DFT results

Be4 Nb1 Sc3 Si4 (P-3m1), spin-orbit: if heavy / phonons alone in r2SCAN, at 300 K / r2SCAN electron-phonon resistivity at 300 K, SOC-corrected where applicable 29.07 μΩ cm / r2SCAN electron mean free path at 300 K, including any spin-orbit correction 7.5 nm